First-principles data

Os-Rh compound Os3Rh (P-6m2, hexagonal) / r2SCAN meta-GGA / calculated electronic band gap: 0.00 eV